Computed values

According to DFT (r2SCAN), Al3Ag [P-1] has a silver 4d density of states at the Fermi energy per eV per silver atom of 0.079 and an aluminum 3p density of states at the Fermi energy per eV per aluminum atom of 0.25.

According to DFT (r2SCAN), Pt3Hf2Sc [Pmmn] has an average Bader charge of Sc of 1.67 e, an average Bader charge of Hf of 1.85 e and an average Bader charge of Pt of -1.79 e.

According to hybrid DFT (HSE06), ScBiSe3 [P2_1/m] has a calculated smallest direct gap of 1.90 eV.

At the DFT (r2SCAN) level, CuGeF6 [P-1] shows a volume per atom of 11.7 Å³ per atom.